Computed values

Compound & Symmetry & Theory & Volume per atom [Å³/atom] \\
\hline
tetragonal KCo$_2$ThN$_2$ & P4$_2$/mcm & r2SCAN & 16.9 \\